DFT results

compound, space group, functional, formation energy from the elements [eV atom⁻¹]
PtCu4Zn4, "I4/mmm, No. 139", r2SCAN, -0.2
copper hydrogen selenite, "P21/c, No. 14", r2SCAN+U, -0.9
Ba2CuNbO6, Fm-3m, r2SCAN+U, -2.6
In4Nb7Mo5O24, "Amm2, No. 38", r2SCAN, -2.2
K2CaSi2O5(CO3), P6322, r2SCAN, -2.7
In4AlP2Sb3, "Cm, No. 8", PBEsol, -0.1
Zn2Ga2Al3, "C2/m, No. 12", r2SCAN, 0.1
hafnium tin carbide, "R3m, No. 160", r2SCAN, -0.8
Sr2CaBN3, "P4/mmm, No. 123", r2SCAN, -1.2
Cu2Nb4O11, "Cc, No. 9", r2SCAN+U, -2.5
Mg2ZnMoO6, "R3, No. 146", r2SCAN, -2.4
C4H6PtS6, "P21/c, No. 14", r2SCAN+rVV10, -0.1